Task: estimate the PBEsol result for Ni3C (P6_322) (lattice fixed to that of Ni3N).
Answer: resistivity from phonons at 300 K (in the basal plane) 18.53 μΩ cm, resistivity from phonons at 300 K (along c) 11.91 μΩ cm, electron-phonon coupling constant λ 0.258 and electrons' mean free path at 300 K 6.510 nm